BaCa2In6O12 (P-6) by r2SCAN meta-GGA -> spontaneous polarization 0.0 μC cm⁻²
GaSb(110) (F-43m)/K3Bi(10-10) (P6_3/mmc) by r²SCAN+rVV10 -> work of separation 0.432 J/m2, minimum distance across the interface d_min 2.96 angstrom, interfacial dipole shift 2.15 eV
Rb2K2Au2O (Immm) by r2SCAN meta-GGA -> a-axis hole mass m_h,a 2.9 m_e
YNi3Ga2 (Cmmm) by PBEsol+DMFT -> highest long-lived on-site d-electron moment in the paramagnetic (PM) phase 0.098 μ_B, largest instantaneous d-electron local moment 1.007 μ_B, effective mass enhancement 1.293
Li3CeSb2 (P-3m1) by r2SCAN meta-GGA -> electron effective mass m_n* (density of states) 0.90 m_e, conduction-band effective DOS at 300 K 2.1e+19 per cm³, energy separation to the next conduction band of the same spin 0.00 eV, m_dh* 25 m_e, VB effective density of states at 300 K 3.1e+21 per cm³, spacing between the uppermost valence band and the next one of like spin 0.01 eV
C9H14BrCl3 (P-1) by r²SCAN+rVV10 -> average Bader volume of C 7.7 Å³, average Bader volume of H 6.2 Å³, average Bader volume of Br 36.2 Å³, average Bader volume of Cl 27.7 Å³
Rb3LiV2Cl9 (C2/m) by HSE06 hybrid DFT -> largest sphere-integrated V moment magnitude 2.36 μ_B
RuAsTe (P2_1/c) by r2SCAN meta-GGA -> band gap pressure coefficient 18.6 meV/GPa, computed bandgap volume deformation potential α_V -2.42 eV, bulk modulus 130 GPa
Ni2RhTe3 (P2_1/m) by r²SCAN+rVV10 -> computed SOC-corrected band gap 0.00 eV
GeIrS4 (C2/m) by r²SCAN+rVV10 -> computed band-gap energy 0.00 eV
perovskite YFeO3 by HSE06 hybrid DFT -> maximum phonon frequency at Γ with the non-analytical term correction 668 1/cm
Ir3Si (I4/mcm) by r2SCAN meta-GGA -> maximum ρλ over the transport axes 20.0 ×10⁻¹⁶ Ω m²